Within hybrid DFT (HSE06), a neutral calcium vacancy (V_Ca) in Ca2RhN2 (I4/mmm) (periodic cell with 25 atoms) is found to have a near-Fermi-level density of states (DOS, window half-width ≈ 0.4 eV) of 0.459 states/eV per atom. ZnIn2SnSb4 (I-42m) was studied in derived from HSE06, and from the study of doping limits (r²SCAN+rVV10, against HSE06's band edges), where its doping-limit window width equals 0.54 eV. Within DFT (r2SCAN), Ga7PAs4Sb2 (R3m) (constrained to the In7PAs4Sb2 lattice) is found to have an elastic stiffness coefficient c44 of 27.25 GPa, a Poisson's ratio ν_H in the Hill approximation of 0.005, a speed of sound (longitudinal, polycrystalline) of 3.643 km/s, a S-wave velocity of the polycrystalline material of 2.570 km/s and a Debye temperature from elastic constants of 267.2 K. Within DFT (r2SCAN), Ti4C3As (P63/mmc) is found to have a calculated E_g of 0.00 eV. C10H4Br4N2 (P-1) was studied in r²SCAN+rVV10, where its m*_h (26° off [011]) equals 2.5 m₀, its effective hole mass along a direction tilted 9° from the normal to the b–c plane equals 3.0 m₀ and its m*_h (7° off [01−1]) equals 6.5 m₀. Ti3PdIn4 (P4/mmm) was studied in DFT (r2SCAN), where its plasma frequency ω_p equals 3.02 eV, its root-mean-square Fermi velocity equals 3.52 ×10⁵ m/s, its electrical resistivity times electron MFP equals 20.2 ×10⁻¹⁶ Ω m², its minimum unscreened plasma frequency equals 2.70 eV, its highest plasma frequency ω_p in any direction equals 3.16 eV and its ρλ product along the best axis equals 18.1 ×10⁻¹⁶ Ω m². Within DFT (r2SCAN), Ca3Fe4P4 (I-43m) is found to have a bulk-to-shear modulus ratio of 1.39, a longitudinal speed of sound of 5.79 km/s, a transverse sound velocity of 3.51 km/s, an average acoustic velocity of 3.88 km/s, a θ_Debye of 453 K and a glass limit of κ_lat of 1.1 W/m-K. TaW5Nb2 (I4/mmm) (constrained to the TaW5Mo2 lattice) was studied in hybrid DFT (HSE06), where its near-Fermi-level density of states (DOS, window half-width ≈ 0.2 eV) equals 0.409 states/eV per atom. CsInTe2 (C2/c) was studied in rVV10 (remark: it relaxed far from the starting structure), where its formation enthalpy equals -0.73 eV/atom. Within SevenNet-l3i5+D3(BJ) (machine-learned potential), Mg6SSeTe4 (P3m1) (shear strain of +1.12% between the [0001] and [11-20] directions) is found to have an E_strain of 0.131 meV atom⁻¹ and a shearing stress (τ) of 0.128 GPa. LaRu4P12 (Im-3) was studied in revPBE, where its formation enthalpy equals -0.67 eV/atom. CuSiPS (R3m) was studied in DFT-PBEsol (remark: without LO-TO splitting), where its maximum zone-center phonon frequency (no LO-TO splitting) equals 561 cm-1. Within r²SCAN with HSE06 band edges, a sulfur vacancy (V_S) in Dy2ZnS4 (Pnma) (crystallographic site 8d, x/a = 0.17, y/b = 0.52, z/c = 0.25) (remark: further charges may be stable) is found to have a spectral width of the emission at T = 300 K (h⁺ capture, initial q = 0) of 0.57 eV. The silicon-vacancy pair (Si_Ga–V_O) in β-Ga2O3 was studied in hybrid DFT (HSE06) (remark: Si_Ga–v_O(+3) has rearranged away from the named sites), where its total magnetic moment in charge state +3 equals 0 Bohr magnetons. Within WC, BaNiCl6 (R-3m) is found to have an optical transition energy (median) of 1.398 eV. MgSb2Te4 (R-3m) was studied in r²SCAN+SOC (remark: The undoped crystal's own electrons and holes change the coefficient by 10 μV/K or more up to 10¹⁸ per cm³ at 600 K and up to 10¹⁹ at 900 K, and the second set's often at heavier doping and lower temperature too. Those values, of which some even have their sign reversed, hang on the gap, and on giving electrons and holes the same relaxation time. r2SCAN usually makes a gap too narrow. HSE06 gives these bands a gap of 0.48 eV), where its undoped Seebeck coefficient at 300 K equals -202 μV K⁻¹, its undoped Seebeck coefficient at 600 K equals -135 μV K⁻¹ and its undoped Seebeck coefficient at 900 K equals -144 μV K⁻¹. Within DFT (r2SCAN), Sc2Ga3Al (P63/mmc) is found to have a plasma frequency ω_p of 4.11 eV, a root-mean-square Fermi velocity of 4.91 ×10⁵ m/s, an electrical resistivity times electron MFP of 15.1 ×10⁻¹⁶ Ω m², a minimum unscreened plasma frequency of 4.05 eV, a highest plasma frequency ω_p in any direction of 4.25 eV and a ρλ product along the best axis of 14.1 ×10⁻¹⁶ Ω m². Ba3Fe2IrO9 (P-3m1) was studied in hybrid DFT (HSE06), where its size of the largest magnetic moment inside any iron atomic sphere equals 3.88 Bohr magnetons, its size of the largest magnetic moment inside any iridium atomic sphere equals 1.25 Bohr magnetons and its size of the largest magnetic moment inside any oxygen atomic sphere equals 0.23 Bohr magnetons. Within DFT (r2SCAN), LaFe6Ga6 (Immm) is found to have a D_calc of 7.68 g cm⁻³. SnGe3Si8 (P3m1) was studied in hybrid DFT (HSE06), where its calculated smallest direct gap equals 0.984 eV. Within DFT (r2SCAN), a dilute Ir impurity in Ce2PtIn8 (P4/mmm) (remark: it replaces Pt; with a chemical potential of -2.02 eV for the replaced atom) is found to have a solution energy relative to the elemental solute of -1.52 eV. Within PET-OMat-S (machine-learned potential), MgCd2Zn2O5 (Imm2) is found to have a softest optical mode frequency at q = 0 (negative if unstable) of 55.76 cm-1, a κ_l,avg (300 K) of 14.29 W/m-K and a Tr(κ_L)/3 at 300 K with zero isotopic mass variance of 15.05 W/m-K. Y4N3 (I4/mmm) was studied in DFT (r2SCAN), where its position of the reflectivity dip equals 530 nm and its reflectance at the dip equals 18 %. MgCd3Te4 (Amm2) was studied in hybrid DFT (HSE06), where its formation enthalpy equals -0.70 eV/atom.